When CuInSSe in I212121 is calculated with HSE06, the cell volume V (16 atoms) is 369.7 Å³. When BaPdAgIn in R3m is calculated with MACE-MPA-0 (machine-learned potential), the cell volume V (hexagonal axes) is 339.3 Å³ and the number of atoms in the cell is 12. When CaAg2Tl in Pmma is calculated with r2SCAN, the cell volume V (Z = 2) is 188.6 Å³. When CaAl2 in I4/mmm is calculated with PBEsol, the cell volume V is 129.9 Å³, the number of formula units Z is 2 and the volume per atom is 21.65 Å³. We ran PBEsol on CaZrO3 in I4/mcm and found that its cell volume V (20 atoms) is 260.0 Å³. When cadmium sulphide in C2 is calculated with r²SCAN+D3(BJ) (remark: doubtful), the cell volume V is 239.0 Å³ and the number of atoms in the cell is 12. We ran PBE on K2NiF4-type potassium tetrafluoromanganate(II) and found that its cell volume V is 238.7 Å³ and its number of atoms in the cell is 14. When Mg4La2PtLi in Amm2 is calculated with AM05, the cell volume V is 382.0 Å³ and the number of atoms in the cell is 16. When NiAs-type barium monoxide is calculated with LDA, the cell volume V (Z = 2) is 77.02 Å³. We ran r2SCAN on Rb3CmSb2O6 in P-3m1 and found that its cell volume V is 250.6 Å³, its number of atoms in the cell is 12 and its volume per atom is 20.88 Å³. We ran r2SCAN on NaAg4Br5 in I4/mmm and found that its cell volume V (Z = 2) is 490.4 Å³ and its volume per atom is 24.52 Å³. We ran TPSS on WMoRuO9 in P4mm and found that its cell volume V (Z = 1) is 165.6 Å³ and its volume per atom is 13.80 Å³. We ran PBEsol on NbV in Cmmm and found that its cell volume V (4 atoms) is 61.23 Å³ and its volume per atom is 15.31 Å³. When ZnLi2SiS4 in Pmn21 is calculated with SevenNet-l3i5 (machine-learned potential), the cell volume V is 316.6 Å³ and the number of atoms in the cell is 16. When MoCo2 in Immm is calculated with PET-OMat-S (machine-learned potential), the cell volume V is 72.76 Å³ and the number of atoms in the cell is 6. We ran r2SCAN on InRhV2O8 in C2/m and found that its cell volume V is 305.3 Å³, its number of formula units Z is 2 and its volume per atom is 12.72 Å³.